Simulation summary

FeCo5Zn2 [I4/mmm], (100) surface, 3.9 Å film by HSE06 => calculated VBM–CBM gap 0.0 eV
Li₂CuSn₂, (001)-oriented film, thickness ≈ 10 Å, Ag substituted for the outermost Li by HISS => calculated VBM–CBM gap 0.0 eV
SrAgZn2In [Imm2], (010) surface, 8.7 Å film by HSE06 => calculated VBM–CBM gap 0.0 eV
Rb₂CdThSe₄ [P2/m, no. 10] by HSE06 => calculated VBM–CBM gap 2.3 eV
ilmenite-type MgSnO₃ by HSE06 => calculated VBM–CBM gap 4.5 eV; vs observed: MgSnO3 (phase not stated): optical gap 3.38 eV (film, direct allowed, spray-deposited from 1:1 Mg:Sn solution, annealed at 500 C, Tauc plot)
MgCu₂SiSSe₃ [Cm, no. 8], (001) plane strained biaxially by +1.6%, remaining dimensions unchanged by HSE06 => calculated VBM–CBM gap 2.1 eV
KAgZn3O4 [Cm], +1.6% biaxial strain in the (010) plane by PBEsol => calculated VBM–CBM gap 0.3 eV
Ag2InCl3 [Immm] by HSE06 => calculated VBM–CBM gap 3.1 eV
Mg₅AgGa₆ [Immm, no. 71] by r2SCAN => calculated VBM–CBM gap 0.0 eV
Pd₁₂CuZn₃ [P4/mmm, no. 123] by r2SCAN => calculated VBM–CBM gap 0.0 eV
CaHfO3 [Imma] by HSE06 => calculated VBM–CBM gap 5.7 eV
W2IrB2 [P4/mbm] by r2SCAN => calculated VBM–CBM gap 0.0 eV